Calculated properties

Crystal  Space group  Functional  Result
U2MgCa3N6  C2/m  r²SCAN  U spin moment magnitude (with SOC) 0.77 μ_B
K2PaF6  P42/mnm  r²SCAN  Pa spin moment magnitude (with SOC) 0.74 μ_B; net spin magnetic moment including spin–orbit interaction 0.95 μB per formula unit
CoZnHgF6  P-31c  r²SCAN+U  Co spin moment magnitude (with SOC) 2.64 μ_B
ZnY4Sb  F-43m  r²SCAN  Y spin moment magnitude (with SOC) 0.13 μ_B; net spin magnetic moment including spin–orbit interaction 1.18 μB per formula unit
Na4NpO11C3  Cc  r²SCAN+U  Np spin moment magnitude (with SOC) 0.81 μ_B; net spin magnetic moment including spin–orbit interaction 0.95 μB per formula unit
Zn9ZrHf2  R-3m  r²SCAN  Hf spin moment magnitude (with SOC) 0.32 μ_B; Zr spin moment magnitude (with SOC) 0.27 μ_B; net spin magnetic moment including spin–orbit interaction 1.64 μB per formula unit
PtYCa2O6  P2_1/c  r²SCAN  Pt spin moment magnitude (with SOC) 0.14 μ_B; net spin magnetic moment including spin–orbit interaction 0.42 μB per formula unit
Al2Rh2CoFeHf2  P-4m2  r²SCAN  Co spin moment magnitude (with SOC) 1.34 μ_B
Na6IrO8  P-1  r²SCAN  Ir spin moment magnitude (with SOC) 0.71 μ_B; net spin magnetic moment including spin–orbit interaction 0.89 μB per formula unit
TaFe4Ga  F-43m  r²SCAN  Ta spin moment magnitude (with SOC) 0.76 μ_B; Fe spin moment magnitude (with SOC) 2.30 μ_B; net spin magnetic moment including spin–orbit interaction 7.66 μB per formula unit
RbPuO5As  C2/c  r²SCAN+U  Pu spin moment magnitude (with SOC) 3.31 μ_B; net spin magnetic moment including spin–orbit interaction 3.85 μB per formula unit
UAu2K2Te4  C2/m  r²SCAN+rVV10  U spin moment magnitude (with SOC) 2.07 μ_B
FeGeIrO6  P-31c  r²SCAN+U  Fe spin moment magnitude (with SOC) 4.02 μ_B; Ir spin moment magnitude (with SOC) 0.62 μ_B; net spin magnetic moment including spin–orbit interaction 3.22 μB per formula unit
InMnTiHf  P4mm  r²SCAN  Hf spin moment magnitude (with SOC) 0.35 μ_B; Ti spin moment magnitude (with SOC) 0.95 μ_B; Mn spin moment magnitude (with SOC) 2.69 μ_B; net spin magnetic moment including spin–orbit interaction 0.87 μB per formula unit
PuTh2N5  C2/c  r²SCAN  Pu spin moment magnitude (with SOC) 1.05 μ_B
NpMnSrO5  P-1  r²SCAN+U  Mn spin moment magnitude (with SOC) 3.93 μ_B; Np spin moment magnitude (with SOC) 1.09 μ_B; net spin magnetic moment including spin–orbit interaction 5.93 μB per formula unit